Computed values

crystal, space group, system, functional, median phonon mean free path for heat conduction [nm], median group velocity of heat-carrying phonons [km/s], median τph (heat carriers) [ps]
AlInZnTeSe₃, No. 1, temperature: 300 K, r2SCAN+rVV10, 87, 1.9, 41
InGa2N3, Cmc21, at 600 K, r2SCAN, 140, 3.4, 34
Ta2Pd3S8, Pbam, at 300 K, r2SCAN, 100, 2.2, 41
orthorhombic NdCoO3, Pnma, at 300 K, r2SCAN+U, 62, 3.2, 18
CrTiWO6, P42nm, at 600 K, r2SCAN+U, 25, 3.5, 6.4
half-Heusler PtScSb, -, temperature: 600 K, r2SCAN, 40, 2.2, 18
WNa₃KO₅, No. 12, temperature: 300 K, r2SCAN, 14, 2.3, 5.5
palladseite (Pd₁₇Se₁₅), -, temperature: 600 K, r2SCAN, 21, 1.8, 9.4